Calculated properties

SrPtAs (#194) by r2SCAN+rVV10, harmonic => highest phonon frequency from r2SCAN with van der Waals corrections 227 cm^-1, vibrational entropy at 298 K (dispersion-corrected r2SCAN) 129.0 J/(mol K), wavenumber of the largest-magnitude imaginary phonon at the r2SCAN level including dispersion interactions (negative by convention, 0 if none) 0 cm^-1, RMS displacement of Pt along one axis at 0 K (r2SCAN+rVV10) 0.03573 Å, average force constant of the Pt atoms from the r2SCAN meta-GGA 106 N/m, RMS displacement of Pt along one axis at 298 K (r2SCAN) 0.098 Å
BaCoRhO6 (P1) by r2SCAN+U => constant-volume heat capacity (Cv, 50 K) 32.4 J/(mol K), constant-volume heat capacity (Cv, 100 K) 70.2 J/(mol K), constant-volume heat capacity (Cv, 200 K) 132.3 J/(mol K), constant-volume heat capacity (Cv, 298 K) 169.2 J/(mol K), constant-volume heat capacity (Cv, 600 K) 207.0 J/(mol K), constant-volume heat capacity (Cv, 1000 K) 217.8 J/(mol K)
Nb3Co6Si2 (#229) by r²SCAN => convex hull distance ΔE_hull 43 meV per atom, cohesive energy (E_coh) 5.54 eV/atom, total DOS at the Fermi energy 0.76 per eV per atom, unenhanced Sommerfeld coefficient γ 19.8 mJ/(mol K²), density 8.39 g/cm^3
perovskite LaZrO2N by r²SCAN => S_vib at 50 K 9.5 J/(mol K), S_vib at 100 K 32.0 J/(mol K), S_vib at 200 K 78.0 J/(mol K), S_vib at 298 K 115.5 J/(mol K), S_vib at 600 K 193.0 J/(mol K), S_vib at 1000 K 254.5 J/(mol K)
TiW2Mn (F-43m), (110) surface, 4.3 Å film by PBEsol+DMFT => γ 10.660 mJ/(mol K²)
YHfRu2 (P4/mmm) by PBEsol+DMFT => γ 4.348 mJ/(mol K²)
CaPtO3 (Cmcm) by r2SCAN, quasi-harmonic to first order, at constant pressure, with the electrons' part, if any => r2SCAN isobaric heat capacity at room temperature 95.5 J/(mol K)
BaRu2SiP (I4mm), -3% uniaxial strain along [001] by PBEsol+DMFT => γ 4.650 mJ/(mol K²)
LaYSb (#139) by r2SCAN+rVV10 => convex hull distance ΔE_hull 2 meV per atom, cohesive energy (E_coh) 4.83 eV/atom, total DOS at the Fermi energy 0.71 per eV per atom, unenhanced Sommerfeld coefficient γ 5.04 mJ/(mol K²), density 6.21 g/cm^3, SOC-corrected formation energy -1.041 eV/atom
Ba6RhPdIn (P312) by r²SCAN => convex hull distance ΔE_hull 58 meV per atom, cohesive energy (E_coh) 3.01 eV/atom, total DOS at the Fermi energy 0.46 per eV per atom, unenhanced Sommerfeld coefficient γ 9.72 mJ/(mol K²), density 4.38 g/cm^3
glassy Te0.63In0.17Sb0.12Se0.08 by r2SCAN+rVV10 (remark: a learned potential made the glass) => vibrational entropy at 300 K 5.94 k_B per atom, E_ZPE 17.8 meV per atom
LaY2Co2 (C2/c) by r²SCAN => convex hull distance ΔE_hull 113 meV per atom, cohesive energy (E_coh) 4.31 eV/atom, total DOS at the Fermi energy 0.91 per eV per atom, unenhanced Sommerfeld coefficient γ 10.70 mJ/(mol K²), density 6.06 g/cm^3